When Hf₂AuC (R3̄m) is calculated with r²SCAN, the minimum Hf–C interatomic distance is 2.29 Å and the minimum Hf–Au interatomic distance is 2.93 Å.
When LaNpSn₆ (P4/mmm) is calculated with r²SCAN, the minimum Np–Sn interatomic distance is 3.31 Å, the first-neighbor distance r(Sn–Sn) is 3.31 Å and the minimum La–Sn interatomic distance is 3.37 Å.
We ran r²SCAN on Zr2Rh3In (P-3m1) and found that its minimum Zr–Rh interatomic distance is 2.74 Å and its minimum Rh–In interatomic distance is 2.78 Å.
When CaYAgSe₂S (Cmcm) is calculated with r²SCAN, the minimum Ag–S interatomic distance is 2.54 Å, the minimum Ag–Se interatomic distance is 2.59 Å, the minimum Ca–S interatomic distance is 2.87 Å and the minimum Y–S interatomic distance is 2.88 Å.